Simulation summary

r2SCAN meta-GGA run on Zn5Co [Cmmm] finished: plasma frequency = 5.04 eV, root mean square (RMS) electron velocity on the Fermi surface = 6.91 ×10⁵ m/s, figure of merit ρ_0λ = 14.3 ×10⁻¹⁶ Ω m², lowest Drude plasma frequency = 3.50 eV, maximum plasma frequency = 6.20 eV, resistivity–mean free path product along the best axis = 9.90 ×10⁻¹⁶ Ω m²
r2SCAN+rVV10 run on Ag2BaF5 [C2/m] finished: plasma frequency = 1.58 eV, root mean square (RMS) electron velocity on the Fermi surface = 2.65 ×10⁵ m/s, figure of merit ρ_0λ = 52.6 ×10⁻¹⁶ Ω m², lowest Drude plasma frequency = 0.07 eV, maximum plasma frequency = 2.67 eV, resistivity–mean free path product along the best axis = 18.5 ×10⁻¹⁶ Ω m²
r2SCAN meta-GGA run on tricopper silicide [Cmmm] finished: plasma frequency = 7.88 eV, root mean square (RMS) electron velocity on the Fermi surface = 10.1 ×10⁵ m/s, figure of merit ρ_0λ = 8.35 ×10⁻¹⁶ Ω m², lowest Drude plasma frequency = 7.36 eV, maximum plasma frequency = 8.41 eV, resistivity–mean free path product along the best axis = 7.48 ×10⁻¹⁶ Ω m²
r2SCAN+rVV10 run on La5In2Te2 [Cmce] finished: plasma frequency = 1.37 eV, root mean square (RMS) electron velocity on the Fermi surface = 1.83 ×10⁵ m/s, figure of merit ρ_0λ = 52.2 ×10⁻¹⁶ Ω m², lowest Drude plasma frequency = 1.36 eV, maximum plasma frequency = 1.39 eV, resistivity–mean free path product along the best axis = 48.9 ×10⁻¹⁶ Ω m²